At the r²SCAN+rVV10 level, a LaAgTeS(0001) slab in R3̄m (Ag-terminated, with Te beneath) shows an outward relaxation of surface Ag atoms relative to the slab center of -0.71 Å.